rubidium potassium copper arsenide Rb2K3CuAs2 (P6_3/mmc) | r²SCAN+rVV10 shifted to the HSE06 gap | refractive index at 589 nm (across c) 2.69 | refractive index at 589 nm (along c) 4.00
Li2GeSe3 (Cmc2_1) | r²SCAN | formation energy -0.90 eV per atom
Ti2MoCN2 (I4/mmm) | PET-OMAD-S (machine-learned potential) | bulk modulus 262 GPa
C15H15ClCuN3 (Cmc21) | r²SCAN+rVV10 | electron density of states mass 7.7 m_e | effective density of conduction states at 300 K 5.3e+20 per cm³ | distance to the next conduction band 0.00 eV | hole density of states mass 22 m_e | effective density of valence states at 300 K 2.5e+21 per cm³ | distance to the next valence band 0.00 eV
La2Rh2In intermetallic (P4/mbm) | r²SCAN | volume 23.4 Å³ per atom
Mg2Rh3In intermetallic (Cmmm) | optB88-vdW | density of states within about 0.2 eV of the Fermi level 0.398 states/eV per atom
lithium calcium chloride Li2Ca3Cl8 (Cmce) | r²SCAN+rVV10 | mean Bader charge (Li) 0.91 e | mean Bader charge (Ca) 1.60 e | mean Bader charge (Cl) -0.83 e
CaRh2SiP (I4mm) | r²SCAN | elastic constant (C11) 233 GPa | elastic constant (C12) 94.3 GPa | elastic constant (C13) 91.9 GPa | elastic constant (C33) 206 GPa | elastic constant (C44) 83.3 GPa | elastic constant (C66) 115 GPa
Sc2HfRh4Zn (R-3m) | r²SCAN | electrons per atom (filled shells, Sc 3d) 1.8 | band centre from the Fermi level (filled shells, Sc 3d) -2.87 eV | electrons per atom (filled shells, Hf 5d) 2.8 | band centre from the Fermi level (filled shells, Hf 5d) -3.41 eV | electrons per atom (filled shells, Rh 4d) 8.4 | band centre from the Fermi level (filled shells, Rh 4d) -3.05 eV
Zr3Cu4Al2 (C2/m) | r²SCAN | mean Bader charge (Zr) 1.45 e | mean Bader charge (Cu) -1.37 e | mean Bader charge (Al) 0.55 e
yttrium gallium sulfide YGaS3 (Ama2), Ga vacancy defect | r²SCAN+rVV10 with HSE06 band edges (remark: further charges may be stable) | emission width at 300 K (electron capture at charge 0) 0.50 eV
molybdenum oxide MoO2 (Fm-3m) | r²SCAN+U shifted to the HSE06 gap | onset of direct absorption at 10 per μm 3.78 eV | direct absorption at 589 nm 0.00 per μm | efficiency of an ideal solar cell 0.5 μm thick by direct absorption 0.6 %
Ba2P (P-3m1) | r²SCAN+rVV10 | shear modulus 4.5 GPa | Young's modulus 12.3 GPa | Poisson ratio 0.35 | density 3.37 g/cm³ | hydrostatic bulk modulus 13.4 GPa | universal anisotropy index 18
barium rhodium silicide BaRh3Si6 (Cmcm) | r²SCAN | states at the Fermi level per eV per atom of its element (Ba 5d) 0.37 | states at the Fermi level per eV per atom of its element (Rh 4d) 0.29 | states at the Fermi level per eV per atom of its element (Si 3p) 0.22
Cs2La2SSe3 (P3m1) | SevenNet-l3i5 (machine-learned potential) | elastic constant C44 12.85 GPa | Poisson's ratio (Hill average) 0.290 | longitudinal speed of sound in a polycrystal 3.198 km/s | transverse speed of sound in a polycrystal 1.739 km/s | elastic Debye temperature 174.9 K
Y3Mg3CuAgGa (P-6) | r²SCAN | elastic constant (C11) 93.7 GPa | elastic constant (C12) 40.7 GPa | elastic constant (C13) 53.0 GPa | elastic constant (C33) 88.5 GPa | elastic constant (C44) 46.6 GPa
lanthanum gold telluride La3AuTe2 (C2/m) | r²SCAN+rVV10 | resistivity times mean free path along worst axis 54.4 ×10⁻¹⁶ Ω m²
ZrGeSi(131) slab (Cmcm) | the study of adsorption in the RPA (on RPBE's orbitals and structures) | energy of CO on one atom less that at its best other site, in the RPA -0.27 eV
yttrium nickel indium silicide Y4Ni2InSi4 (C2/m) | r²SCAN | colour CIELAB (L*) 76 | colour CIELAB (a*) 0.00 | colour CIELAB (b*) 4 | colour CIELAB (C*) 4
SnP2Se3S3 (R3), CB electrons | HSE06+SOC | highest power factor over relaxation time (with a coefficient of at least 100 microvolt per K, 300 K) 2.6 ×10¹⁰ W/(m K² s)
cesium plutonium chloride CsPuCl4 (P2_1/c) | r²SCAN+rVV10 | volume 33.3 Å³ per atom
NiP4 (P21/c) | r²SCAN | shear modulus 60.5 GPa | Young's modulus 151 GPa | Poisson ratio 0.25 | density 4.02 g/cm³ | hydrostatic bulk modulus 97.7 GPa | universal anisotropy index 0.36
tungsten manganese boride WMn2B4 (Immm) | PBEsol | plasma energy (carriers by spin, majority) 2.8 eV | states at Fermi level (carriers by spin, majority) 0.10 per eV per atom | electron phonon coupling lambda (carriers by spin, majority) 0.13 | transport electron phonon coupling (carriers by spin, majority) 0.15 | plasma energy (carriers by spin, minority) 3.5 eV | states at Fermi level (carriers by spin, minority) 0.21 per eV per atom
BiInNbO6 (P42nm) | r²SCAN | interband ε2 (0.5 eV) 11 | interband ε2 (0.75 eV) 0.81 | interband ε2 (1 eV) 0.01 | interband ε2 (1.25 eV) 0.08 | interband ε2 (1.5 eV) 0.40 | interband ε2 (2 eV) 2.9